DFT results

Crystal	Space group	Case	Functional	Result
Ba1 Ru1 Si1	P4/nmm	-	DFT-r2SCAN	electrons per atom (filled shells, Ba 5p) 6.0; band centre from the Fermi level (filled shells, Ba 5p) -14.08 eV; electrons per atom (filled shells, Ru 4d) 7.7; band centre from the Fermi level (filled shells, Ru 4d) -2.39 eV; electrons per atom (filled shells, Si 3p) 3.0; band centre from the Fermi level (filled shells, Si 3p) -2.95 eV
Cu1 Nb1 S3	Pnma	P dopant on a S site, site 4c at 0.28 0.25 0.4	r2SCAN with HSE06 band edges	transition level above valence band (0/-1) 0.04 eV; transition level below conduction band (0/-1) 0.97 eV
Cs2RbP2	C2/c	-	r2SCAN+rVV10	mean Bader charge (Cs) 0.67 e; mean Bader charge (Rb) 0.73 e; mean Bader charge (P) -1.04 e
ScPO4 (scandium orthophosphate)	P6422	-	DFT-r2SCAN	mean electron mass 3.90 electron masses
ScZnIn2	Ama2	-	DFT-r2SCAN	permittivity at 633 nm (ε1) -8.6; permittivity at 633 nm (ε2) 30
In1 Ir1 Ti1	C2/m	-	DFT-r2SCAN	unscreened plasma energy of free electrons 4.43 eV; least unscreened plasma energy over polarisations 3.88 eV; lowest plasmon 13.84 eV; sunlight absorbed by an opaque piece 44 %; daylight through a 10 nm film 25 %; width of hyperbolic range 0.00 eV
Co2 Ge2 Sc1 Zn1	P-3m1	-	DFT-PBEsol	volume 14.0 Å³ per atom
Ce1 Cu2 Zn3(10-10) surface	P6/mmm	top layer Cu, then 2 Zn and, on the other side, top layer CeZn, then Cu	DFT-r2SCAN	mean surface energy 1.23 J/m²; mean tensile surface stress averaged over directions 0.9 N/m